First-principles data

Q: What does SOGGA give for BaCaPt [P4/nmm, tetragonal]?
A: The frequency of the lowest Γ-point optical mode (negative values denote imaginary frequencies) is 43.51 cm-1.